Formula & Symmetry & Case & Theory & Remark & Result \\
\hline
rubidium thulium mercury telluride (RbTmHgTe3) & Cmcm & - & HSE06 hybrid DFT & 4f levels left out & theoretical minimum direct band gap 1.62 eV; theoretical Eg (with SOC) 1.40 eV; theoretical direct gap Eg,dir with spin-orbit coupling included 1.40 eV \\
sodium strontium uranium selenide (Na2Sr2USe6) & C2/m & - & r2SCAN+rVV10 shifted to the HSE06 gap & - & long-wavelength refractive index 2.37; electronic dielectric constant 5.60; refractive index n (λ = 589 nm) 2.73; long-wavelength birefringence 0.087; birefringence (λ = 589 nm) 0.161; direct absorption onset at α = 1 μm⁻¹ 2.31 eV \\
Y8C4Bi & C2/m & - & r2SCAN meta-GGA & - & minimum Y–C interatomic distance 2.45 Å; minimum Y–Bi interatomic distance 3.55 Å \\
CaMgZn & Pbcm & - & r2SCAN meta-GGA & - & Mg quadrupolar coupling constant CQ (absolute value) 4.52 MHz; max. NQR freq. (Mg) 1.30 MHz; zz component of the Zn electric-field-gradient tensor in its principal axis system -2.83 ×10²¹ V/m²; EFG asymmetry (Zn) 0.05; Zn quadrupolar coupling constant CQ (absolute value) 8.35 MHz; max. NQR freq. (Zn) 2.50 MHz \\
rubidium lithium protactinium telluride (Rb4LiPa3Te8) & R-3m & - & r2SCAN+rVV10 & - & Pa magnetic moment 1.23 μ_B \\
Ti-Pt-In compound TiPtIn2 & Cmcm & - & r2SCAN meta-GGA & - & Ti 3d partial density of states at the Fermi level per eV per Ti atom 0.73; Pt 5d partial density of states at the Fermi level per eV per Pt atom 0.13; In 5s partial density of states at the Fermi level per eV per In atom 0.018; In 5p partial density of states at the Fermi level per eV per In atom 0.13 \\
barium lanthanum plutonium oxide (BaLaPuO6) & P-31c & - & r2SCAN+U & - & magnetization M 0.1 μ_B/atom \\
LaInSe2 & Amm2 & holes & r2SCAN + spin-orbit coupling & The undoped crystal's own electrons and holes change the coefficient by 10 μV/K or more up to 10¹⁸ per cm³ at 300 K, up to 10¹⁹ at 600 K and up to 10²⁰ at 900 K, and the second set's often at heavier doping and lower temperature too. Those values hang on the gap, and on giving electrons and holes the same relaxation time. r2SCAN usually makes a gap too narrow. HSE06 gives these bands a gap of 0.32 eV & thermopower at 600 K for a doping level of 1e+18 cm⁻³ 74 μV K⁻¹; thermopower at 600 K for a doping level of 1e+19 cm⁻³ 175 μV K⁻¹; thermopower at 600 K for a doping level of 1e+20 cm⁻³ 133 μV K⁻¹ \\
Ti-Ir-Zn compound Ti3Ir2Zn3 & P-62m & - & r2SCAN meta-GGA & - & electronic density of states N(EF) with SO coupling 0.55 per eV per atom; cohesive energy including spin-orbit coupling 4.45 eV per atom \\
Hg3(SO4)2(OH)2·H2O & C2/c & - & r2SCAN+rVV10 & - & single-crystal elastic constant C11 73.5 GPa; single-crystal elastic constant C12 33.8 GPa; single-crystal elastic constant C13 27.2 GPa; single-crystal elastic constant C22 119 GPa; single-crystal elastic constant C23 48.7 GPa; single-crystal elastic constant C33 66.3 GPa \\
manganese chromium sulfide (MnCrS4) & P2/m & - & r2SCAN+rVV10 & - & resistivity × MFP, worst axis 38.7 ×10⁻¹⁶ Ω m²; spin polarization of the current 57 % \\
strontium gallium tantalum oxide (SrGaTaO5) & C2/c & Ga vacancy & r2SCAN with HSE06 band edges & further charges may be stable & (3+/2+) charge transition level above the VBM 1.32 eV; (3+/2+) charge transition level below the CBM 3.90 eV; (2+/+) charge transition level above the VBM 1.78 eV; (2+/+) charge transition level below the CBM 3.44 eV; (+/2−) charge transition level above the VBM 1.78 eV; (+/2−) charge transition level below the CBM 3.44 eV \\
pharmacolite (CaHAsO4·2H2O) & - & - & r2SCAN+rVV10 & - & theoretical energy band gap 5.0 eV \\
potassium tin bromide (KSn3Br7) & C2/m & - & r2SCAN+rVV10 & - & mh* along b 0.61 m0; mh* at 9° from [101] 0.80 m0; mh* at 7° from [10−1] 3.8 m0 \\
YSc4InN6 & Pm & - & r2SCAN meta-GGA & - & a-axis length 5.645 Å; unit-cell edge length b 3.254 Å; c 7.933 Å \\
magnesium metagermanate ilmenite & - & (01-12) slab, O-terminated, with O and Mg beneath & r2SCAN meta-GGA & - & surface formation energy 1.4 J/m² \\
barium calcium molybdenum nitride (BaCa2MoN4) & Pbca & - & r2SCAN meta-GGA & - & band gap pressure coefficient 22.4 meV/GPa; theoretical ∂Eg/∂(ln V) -1.64 eV; theoretical dE_g^dir/d ln V -2.06 eV; hydrostatic bulk modulus 73.4 GPa \\
Ni-Pd-In compound NiPdIn2 & Pmmm & P4/mmm ordering & r2SCAN meta-GGA & - & density of states N(E) averaged over approximately EF ± 0.4 eV 0.415 states/eV per atom; energy relative to the Pmmm ordering 15.62 meV atom⁻¹ \\
Si3N4(10-10) [P63/m]/As2Te3(001) [C2/m] heterostructure & - & - & r2SCAN+rVV10 with HSE06 band edges & - & valence band offset of Si3N4 with respect to As2Te3 -2.17 eV; conduction band offset of Si3N4 with respect to As2Te3 2.96 eV \\
bixbyite indium sesquioxide & - & Be dopant on an In site & PBE0 & the host may rearrange around Be_In(+1) & (+/0) charge transition level above the VBM 1.23 eV \\
N4Si2Ti & Pnma & - & r2SCAN meta-GGA & - & theoretical density 3.34 g/cm³; signed distance to the hull of all other phases (positive above) 91 meV atom⁻¹; cohesive energy per atom 6.07 eV per atom \\
Mo-Ni-Ir compound MoNiIr2 & Pmmn & - & r2SCAN meta-GGA & - & ε1 at 633 nm 10; imaginary permittivity ε″ at 633 nm 42 \\
Mn-Pd-Ga-Sn compound Mn2Pd4GaSn & R-3m & - & r2SCAN meta-GGA & - & bulk modulus B0 144 GPa \\
Pd-Ni-Ga compound Pd2NiGa & P4/mmm & - & HSE06 hybrid DFT & - & lowest zone-center optical phonon frequency (negative if imaginary) 114.9 cm-1 \\